First-principles data

formula	symmetry	system	method	result
Rb2CrF6	Fm-3m	-	r2SCAN+U	principal EFG component Vzz at the Rb site 0.49 ×10²¹ V/m²; Rb-site field-gradient asymmetry parameter 0.00; size of the Rb NMR quadrupolar coupling CQ 1.58 MHz; highest nuclear quadrupole resonance frequency of rubidium 0.791 MHz; principal EFG component Vzz at the Cr site 11.0 ×10²¹ V/m²; Cr-site field-gradient asymmetry parameter 0.00
MgLaPt2Al2	P-3m1	(10-10)-oriented surface, film thickness 11.4 Å	DFT (PBEsol)	D(E) averaged from about 0.2 eV below to about 0.2 eV above EF 0.664 states/eV per atom
Sr3GeP4	Pnma	-	r2SCAN+rVV10	n(Ge 4s) per atom summed over filled states 1.3; occupied Ge 4s band centre relative to the VBM -9.61 eV; n(Ge 4p) per atom summed over filled states 2.5; n(P 3p) per atom summed over filled states 4.2; occupied P 3p band centre relative to the VBM -2.12 eV
Si0.938Cr0.062Se2	P21/c	random alloy	HSE06 hybrid DFT	calculated bandgap energy 1.42 eV